DFT results

- monoclinic SrCa<sub>2</sub>PuTe<sub>4</sub> (P2/m, No. 10): r²SCAN+rVV10 product of resistivity and electron mean free path along the least favourable axis 112 ×10⁻¹⁶ Ω m², transport spin polarization P<sub>t</sub> 60 %
- cubic ordered Cd<sub>0.875</sub>Zn<sub>0.125</sub>Te (F-43m, No. 216), F<sub>Te</sub> defect, site 16e at 0.38 0.38 0.38: r²SCAN+rVV10 with HSE06 band edges zero-phonon line (ZPL) for electron capture at q = 0 1.00 eV, mean phonon energy ħω for electron capture at q = 0 12 meV, classical barrier height E<sub>b</sub> for radiationless electron capture at defect charge 0 0.11 eV
- BeZnHg₃Te₅ (Pm, monoclinic), (001) in-plane biaxial strain of -2%: hybrid DFT (HSE06) theoretical energy band gap 0.76 eV
- K2Ni12As7 (P-6): DFT (r2SCAN) occupation n_3p per K atom 6.0, centroid of the occupied K 3p PDOS (E<sub>F</sub> = 0) -14.14 eV, occupation n_3d per Ni atom 8.9, centroid of the occupied Ni 3d PDOS (E<sub>F</sub> = 0) -2.05 eV, occupation n_4s per As atom 1.7, centroid of the occupied As 4s PDOS (E<sub>F</sub> = 0) -12.15 eV
- hexagonal SrCuOSe (P6<sub>3</sub>mc, No. 186): r²SCAN + SOC orbital moment per Cu atom (M ∥ c) 0.013 Bohr magnetons, orbital moment per O atom (M ∥ c) 0.001 Bohr magnetons, Cu orbital moment for magnetization along the a axis 0.037 Bohr magnetons
- Zr2NiZn3 (P63/mmc): DFT (r2SCAN) D<sub>calc</sub> 7.65 g/cm3
- triclinic Ag<sub>3</sub>CoCl<sub>2</sub>F<sub>6</sub> (P-1, No. 2): r²SCAN+U avg. Bader charge (Ag) 0.97 e, avg. Bader charge (Co) 1.97 e, avg. Bader charge (Cl) -0.39 e, avg. Bader charge (F) -0.69 e
- ErNiO3 (P21/c): r²SCAN+U electron m* (∥ b) 0.94 m_e, conduction-band effective mass at 15° from [10−1] 1.5 m_e, conduction-band effective mass at 20° from [101] 2.2 m_e
- trigonal BiSiTe<sub>3</sub> (P-31m, No. 162): r²SCAN+rVV10 with HSE06 band edges p-type limit of E<sub>F</sub> − E<sub>V</sub> -0.33 eV, n-type Fermi-level limit below the conduction band edge 0.21 eV
- monoclinic ordered LaMg<sub>1.5</sub>Zn<sub>0.5</sub>Ni (Cm, No. 8): DFT (r2SCAN) color coordinate L* 82, a* value -1, b* value 1, C* (CIELAB color) 1
- TaTiNb4Si4 (P4/m), +1% biaxial strain in the (001) plane, other dimensions held: HSE03 theoretical energy band gap 0.00 eV
- P63mc CdSe(10-10) on F-43m SiC(110): r²SCAN+rVV10 interface separation energy 1.02 J/m2, shortest interatomic distance across the interface 2.28 Å, interfacial dipole shift 0.32 eV
- rhombohedral TiCuAl<sub>2</sub> (R-3m, No. 166): HISS theoretical energy band gap 0.00 eV
- rhombohedral CsK<sub>2</sub>PuCl<sub>6</sub> (R3, No. 146): r²SCAN+rVV10 shifted to the HSE06 gap long-wavelength index of refraction 1.55, ion-clamped dielectric constant 2.39, RI at 589 nm 1.56, long-wavelength birefringence 0.005, optical anisotropy Δn (589 nm) 0.006, Abbe's number 57
- triclinic CsTiPSe<sub>5</sub> (P-1, No. 2): r²SCAN+rVV10 energy above the ground-state hull 0.0 meV atom⁻¹, cohesive energy of the solid 3.76 eV atom⁻¹, D<sub>calc</sub> 4.32 g/cm3
- triclinic C<sub>11</sub>H<sub>8</sub>O<sub>3</sub> (P-1, No. 2): r²SCAN+rVV10 electron DOS mass m<sub>de</sub> 5.3 m_e, effective density of states in the conduction band at 300 K 3.1e+20 cm^-3, energy separation to the next conduction band 0.03 eV, hole effective mass 36 m_e, density-of-states mass m<sub>d</sub>* for holes 18 m_e, N<sub>v</sub> at 300 K 1.9e+21 cm^-3
- orthorhombic SrTiO<sub>3</sub> (Imma, No. 74), Ni<sub>Ti</sub> defect: hybrid DFT (HSE06) (remark: further charges may be stable; By its imaginary polar vibration the perfect crystal would distort at 0 K, and these numbers are for the undistorted form) ε(0/2-) − E<sub>v</sub> 0.85 eV, E<sub>c</sub> − ε(0/2-) 2.53 eV
- orthorhombic RhGa<sub>3</sub> (Cmcm, No. 63): DFT (r2SCAN) rigidity modulus 41.0 GPa, Young's modulus 110 GPa, Poisson ratio (ν) 0.34, D<sub>calc</sub> 8.33 g/cm3, bulk modulus (K) 102 GPa, universal elastic anisotropy (A<sub>U</sub>) 4.0
- hexagonal FeIr<sub>2</sub>B (P-6m2, No. 187): DFT (r2SCAN) bulk modulus 273 GPa
- tetragonal Sr<sub>11</sub>(CN<sub>2</sub>)<sub>2</sub>N<sub>6</sub> (P4<sub>2</sub>/mnm, No. 136): DFT (r2SCAN) hydrostatic pressure coefficient of the energy gap 18.8 meV/GPa, theoretical volume deformation potential of the band gap a<sub>V</sub> -1.13 eV, theoretical derivative of the smallest direct gap with respect to ln V -1.13 eV, bulk modulus (K) 59.9 GPa
- rhombohedral ordered Sr<sub>0.25</sub>Ca<sub>0.75</sub>S (R-3m, No. 166): SevenNet-0 (machine-learned potential) frequency of the lowest Γ-point optical mode (negative values denote imaginary frequencies) 74.23 cm^-1
- MgCd2Zn3Te6 (Pmm2): DFT (r2SCAN) electron effective mass m* 0.12 m_e
- monoclinic InGeF<sub>3</sub> (P2<sub>1</sub>, No. 4): r²SCAN+rVV10 abs(C<sub>Q</sub>) for Ge 90.1 MHz, highest nuclear quadrupole resonance frequency of germanium 15.0 MHz
- Pt9Zn2Ga (P4/mmm): DFT (r2SCAN) absorptive part of the interband relative permittivity at 3 eV 14, absorptive part of the interband relative permittivity at 5 eV 5.7
- tetragonal La<sub>4</sub>Cu<sub>3</sub>Zn (P4/mmm, No. 123), at 8 GPa: DFT (r2SCAN) (remark: without LO-TO splitting) highest optical phonon frequency at Γ 145 cm^-1
- tetragonal Ca<sub>8</sub>AuSb<sub>5</sub> (I-4, No. 82): r²SCAN+rVV10 ΔE<sub>f</sub> -1.16 eV atom⁻¹
- orthorhombic NbMoW<sub>6</sub> (Pmmn, No. 59), 2 + 2 superlattice: PET-OMat-S (machine-learned potential) V/N 16.3 Å³ per atom
- cubic K<sub>2</sub>NiF<sub>6</sub> (Fm-3m, No. 225): r²SCAN+U electric field gradient V<sub>zz</sub> at K 0.00 ×10²¹ V/m², electric field gradient V<sub>zz</sub> at Ni 0.00 ×10²¹ V/m², electric field gradient V<sub>zz</sub> at F 21.2 ×10²¹ V/m², electric field gradient asymmetry η at the fluorine nucleus 0.00
- ilmenite-type ZnSiO<sub>3</sub>: hybrid DFT (HSE06) a-axis lattice constant 4.744 Å, lattice parameter c 13.81 Å, D<sub>calc</sub> 5.236 g/cm3, mean nearest-neighbour distance 1.811 Å, shortest interatomic distance 1.770 Å; vs observed: a = 4.746, c = 13.757 Å (ilmenite), density 5.253 g/cm³ (ilmenite, X-ray density, powder X-ray diffraction)
- Ca6InGaO2 (Fm-3m), at 2 GPa: WC electronic density of states near the Fermi level (within about 0.2 eV) 0.741 states/eV per atom
- Nb<sub>3</sub>Cu deposited on a-HfO<sub>2</sub>: r²SCAN with HSE06 band edges (remark: a learned potential made the glass; doubtful) p-SBH 4.108 eV
- monoclinic CaMo(PO<sub>4</sub>)<sub>2</sub> (C2/m, No. 12): r²SCAN+U average atomic basin volume of calcium from Bader analysis 12.6 Å^3, average atomic basin volume of molybdenum from Bader analysis 10.5 Å^3, average atomic basin volume of phosphorus from Bader analysis 2.8 Å^3, average atomic basin volume of oxygen from Bader analysis 15.2 Å^3